DFT results

| Crystal | Space group | System | Theory | Remark | Result |
|---|---|---|---|---|---|
| Nb3Mo13 | Amm2 | at 20 GPa | HSE06 | - | D(E) averaged from about 0.4 eV below to about 0.4 eV above E_F 0.420 states/eV per atom |
| tetragonal FePd4Cu3 | P4/mmm | - | r²SCAN | - | zz component of the Fe electric-field-gradient tensor in its principal axis system -1.32 ×10²¹ V/m²; EFG asymmetry (Fe) 0.00; zz component of the Pd electric-field-gradient tensor in its principal axis system -2.16 ×10²¹ V/m²; EFG asymmetry (Pd) 0.46; magnitude of C_Q(Pd) 34.5 MHz; highest-frequency Pd NQR line 9.98 MHz |
| CaScPt2Al | I-4m2 | - | r²SCAN | - | spectral reflectance R(λ) at 450 nm 41 %; spectral reflectance R(λ) at 550 nm 40 %; spectral reflectance R(λ) at 633 nm 45 %; spectral reflectance R(λ) at 650 nm 46 % |
| monoclinic BaBi2B4O10 | P21/c | Si(B), site 4e, (x, y, z) = (0.22, 0.58, 0.33), μ limit with the lowest defect E_form | r2SCAN with HSE06 band edges | - | formation energy for E_F in the middle of the band gap 0.76 eV |
| orthorhombic La3Ga4Al4 | Immm | - | r²SCAN | - | orbital-resolved DOS at E_F for La 5d (eV⁻¹ per La atom) 0.60; orbital-resolved DOS at E_F for La 4f (eV⁻¹ per La atom) 0.054; orbital-resolved DOS at E_F for Ga 4s (eV⁻¹ per Ga atom) 0.013; orbital-resolved DOS at E_F for Ga 4p (eV⁻¹ per Ga atom) 0.16; orbital-resolved DOS at E_F for Al 3p (eV⁻¹ per Al atom) 0.14 |
| KFePtO4 | P21/m | - | r2SCAN+U | - | shear modulus 34 GPa; Young's modulus E 89 GPa |
| monoclinic Ga2AlAsSe3 | Cm | - | r2SCAN+rVV10 | - | shear modulus 29.0 GPa; Young's modulus E 72.1 GPa; Poisson ratio 0.24; crystallographic density D_x 4.71 g cm⁻³; bulk modulus −V(∂P/∂V) 46.4 GPa; universal elastic anisotropy index 0.89 |
| tetragonal Sr2MgRh3As4 | P-4m2 | - | r²SCAN | - | formation energy from the elements -0.8 eV/atom |
| TaW5O18(NO2) | Cmm2 | - | r2SCAN+U | - | cell volume per atom 14 Å³/atom |
| Cs2AgCuF6 | I4/mmm | - | r2SCAN+U | - | 2p-projected electron count per F site in the occupied bands 5.7; centroid of the occupied F 2p PDOS (E_VBM = 0) -2.93 eV |
| (108)-oriented tetragonal Mn2Ga3 surface | P4/mmm | - | r²SCAN | perhaps lowered by a distortion | specific surface energy 1.3 J/m2 |
| tetragonal Cs2SCl4Br2 | I4/mmm | - | PBEsol | - | cell volume per atom 30 Å³/atom |
| tetragonal La3CuZn2 | P4/mmm | - | r²SCAN | - | bare conduction-electron plasma energy E_p 4.46 eV; minimum principal-axis bare plasma energy ħω_p,min 4.26 eV; lowest plasmon energy 11.67 eV; Q_LSP (−ε′/ε″) at 633 nm 0.20; solar-weighted absorptance of an optically thick sample 38 %; visible light transmittance of a 10 nm film 23 % |
| triclinic CuMg2WO6 | P1 | - | r2SCAN+U | - | calculated bandgap 1.6 eV |
| Cs2MoO2S2 | C2/c | - | HSE06 | - | calculated E_g (direct) 3.26 eV; calculated E_g^SOC 3.07 eV |
| tetragonal TaZnGaMg | I-4m2 | - | PBEsol+SOC | - | calculated bandgap 0.0 eV |
| monoclinic La2Ti2O7 | P21 | F(O), on the 2a site, fractional coordinates 0.4, 0.76, 0.06 | HSE06 | further charges may be stable | zero-phonon transition energy for hole capture by the q = 0 defect 4.01 eV; d_FC (hole capture, initial charge state 0) 1.02 eV; average phonon energy for hole capture in charge state 0 80 meV; lower limit of the Huang-Rhys parameter for hole capture at q = 0 12.8; classical NMP hole-capture barrier (initial charge state 0) 2.18 eV; vertical emission energy for radiative hole capture by the 0 state 2.99 eV |
| monoclinic Ac2Ge2O7 | P21/c | - | HSE06 | - | calculated E_g (direct) 5.43 eV; calculated E_g^SOC 5.31 eV |
| HfO2 | Pca21 | Sr on Hf's site next to Ta on Hf's site | HSE06 | some electrons of Sr_Hf–Ta_Hf(-4) may be the host's own | charge-state transition level (2−/4−) referenced to the VBM 5.44 eV; charge-state transition level (2−/4−) under the CBM 0.64 eV |
| tetragonal MgTiIn2 | P4/mmm | - | r²SCAN | - | distance between the nearest magnesium and indium atoms 3.04 Å; distance between the nearest titanium and indium atoms 3.04 Å |
| trigonal NaLiPaBr6 | P-31c | - | r2SCAN+rVV10 | - | cell volume per atom 30 Å³/atom |
| a-C64Si22H14 (density 2.324 g/cm³) | - | - | r2SCAN+rVV10 | a learned potential made the glass | Cahill–Pohl κ_min at 300 K 1.6 W m-1 K-1; high-temperature amorphous limit of thermal conductivity (Cahill–Pohl) 2.5 W m-1 K-1; longitudinal sound velocity v_l 9.78 km/s; shear wave velocity 5.56 km/s |
| (100)-oriented orthorhombic Th2Hg3Sn3 surface | Pmmm | - | r²SCAN | - | specific surface energy 0.9 J/m2 |
| orthorhombic Ni4Pt3 | Immm | - | r²SCAN | - | mean Bader basin volume V_Bader of Ni 10.1 Å^3; mean Bader basin volume V_Bader of Pt 16.4 Å^3 |
| BaDy2PdO5 | P4/mbm | K on Ba's site, in the growth that favours it most | r2SCAN with HSE06 band edges | further charges may be stable | ΔE_f(q = +1) with the Fermi energy at the VBM 1.34 eV; ΔE_f(q = -1) with the Fermi energy at the VBM 1.49 eV |
| BaO (100)/Sr4As2O (001) heterostructure | - | - | r2SCAN+rVV10 with HSE06 band edges | - | E_v(BaO) - E_v(Sr4As2O) -1.87 eV; E_c(BaO) - E_c(Sr4As2O) -0.395 eV |
| triclinic C11H19Cl2NO3RuS2 | P-1 | - | r2SCAN+rVV10 | - | m_e* (DOS) 6.7 m_0; conduction-band effective DOS at 300 K 4.3e+20 cm⁻³; ΔE to next CB 0.06 eV; effective mass of a hole (m*_h) 26 m_0; density-of-states mass m_d* for holes 15 m_0; effective density of states for holes at T = 300 K 1.4e+21 cm⁻³ |
| orthorhombic Rb2LiGaAs2 | Ibam | - | r2SCAN+rVV10 | - | bulk modulus K 26 GPa |
| tetragonal Ga2SiTe | I-42d | at a temperature of 300 K | r2SCAN+rVV10 | - | frequency below which phonons contribute 50% of κ_L 42 cm-1; frequency below which phonons contribute 90% of κ_L 103 cm-1 |
| Ca(NH2)2 | P21/c | electrons | HSE06 + SOC | - | Seebeck coefficient (1e+18 cm⁻³ doping, 900 K) -541 μV K⁻¹; Seebeck coefficient (1e+19 cm⁻³ doping, 900 K) -345 μV K⁻¹; Seebeck coefficient (1e+20 cm⁻³ doping, 900 K) -162 μV K⁻¹ |
| ScPd3 (100)/MgF2 (110) | - | - | r2SCAN+rVV10 | this method failed a lab check: work of separation | work of separation per unit area 0.89 J/m2 |
| BaSn2 | P-3m1 | temperature: 300 | Boltzmann equation in r2SCAN+rVV10 | without scattering by electrons; metallic, and in good metals electrons carry most of the heat; the lattice part leaves out scattering by electrons, so may be too high | average κ_lat (r2SCAN+vdW, 300 K) 9.28 W m-1 K-1; κ_lat along the lowest-conductivity axis (T = 300 K, BTE, r²SCAN) 8.28 W m-1 K-1; κ_ph anisotropy ratio (max/min, 300 K, r2SCAN-BTE) 1.18 |